Computed values

* Ga3Al2N2As3 (#44): PET-MAD-S 1.6 (machine-learned potential) volume of the conventional unit cell (Z = 2) 347.4 Å³
* MgCu2SiSSe3 (Cm): DFT-LDA volume of the unit cell (Z = 2) 323.0 Å³, volume per atom 20.19 Å³
* akimotoite (MgSiO3) (R-3): SCAN+rVV10 volume of the unit cell (hexagonal axes) 260.0 Å³, number of formula units Z 6
* HfWSi2C4 (P3m1): r2SCAN meta-GGA unit cell volume (8 atoms) 98.36 Å³
* SnSiO4 (#113): r2SCAN meta-GGA volume of the conventional unit cell 117.8 Å³, number of formula units Z 2, volume per atom 9.814 Å³
* CuMn7Si16O40 (#1): r2SCAN+U unit cell volume (64 atoms) 623.4 Å³, volume per atom 9.740 Å³
* MoAl5 (R-3c): GGA-PBEsol conventional cell volume (hexagonal axes) 546.4 Å³, number of atoms in the cell 36
* HoCrCoSi2 (P4/nmm): r2SCAN meta-GGA volume of the unit cell (Z = 2) 154.0 Å³
* CaAg2(CN)4 (#10): r2SCAN meta-GGA cell volume V (11 atoms) 205.4 Å³
* Ba2Zn3Ge5 (P-4m2): r2SCAN meta-GGA conventional cell volume (Z = 1) 221.8 Å³
* ScIn2CrO6 (#146): GGA-PBEsol cell volume V (hexagonal axes) 345.2 Å³, number of formula units Z 3
* Ba3VN3 (#63): r2SCAN meta-GGA volume of the unit cell 606.3 Å³, number of formula units Z 4, volume per atom 21.65 Å³
* KSePS (Cc): PET-OMat-S (machine-learned potential) cell volume 507.0 Å³, number of atoms in the cell 16
* RbBiMgPdO6 (#149): r2SCAN+rVV10 conventional cell volume 168.2 Å³, number of atoms in the cell 10, volume per atom 16.82 Å³
* GaS (#166): r2SCAN+rVV10 unit cell volume (hexagonal axes, Z = 6) 259.3 Å³
* Ba2La2Nd2Mg3HfTa2O18 (#2): r2SCAN meta-GGA unit cell volume (30 atoms) 390.6 Å³
* Cs6HgSe4 (#186): r2SCAN+rVV10 unit cell volume (Z = 2) 910.1 Å³
* BaRu2Ge2 (#70): GGA-PBEsol cell volume 841.2 Å³, number of atoms in the cell 40
* Cs2InH5 (P4/mmm): HSE06 hybrid DFT cell volume V (Z = 1) 178.2 Å³
* GeH2ClI (#33): rVV10 cell volume (Z = 8) 922.5 Å³
* WTi (#227): r2SCAN meta-GGA cell volume V (16 atoms) 256.6 Å³, volume per atom 16.04 Å³
* TaW2Mo2 (#139): r2SCAN meta-GGA unit cell volume 161.5 Å³, number of atoms in the cell 10
* TiZn2Si (#123): HSE06 hybrid DFT cell volume (4 atoms) 56.84 Å³, volume per atom 14.21 Å³
* Ag2In2Zr2Te5Se (Pm): r2SCAN meta-GGA conventional cell volume 353.3 Å³, number of atoms in the cell 12
* B3As2P (#36): HSE06+D3 unit cell volume (24 atoms) 300.0 Å³
* Hf2IrPd (#63): GGA-PBEsol cell volume 287.3 Å³, number of formula units Z 4
* Ge3Si13 (#8): SevenNet-0 (machine-learned potential) unit cell volume (32 atoms) 670.3 Å³, volume per atom 20.95 Å³
* Co6NiTa2Sn2 (#156): MACE-MPA-0 (machine-learned potential) cell volume V (11 atoms) 154.0 Å³
* SnSi2 (P3m1): PET-OMAD-S (machine-learned potential) conventional cell volume (6 atoms) 146.7 Å³, volume per atom 24.45 Å³
* EuHfN2 (R-3m): r2SCAN meta-GGA volume of the conventional unit cell (hexagonal axes) 163.7 Å³, number of atoms in the cell 12
* CdBe5S3Te3 (#156): PET-OMAD-S (machine-learned potential) unit cell volume (Z = 1) 233.7 Å³, volume per atom 19.47 Å³
* TiVPd10 (C2/m): r2SCAN meta-GGA unit-cell volume 355.5 Å³, number of atoms in the cell 24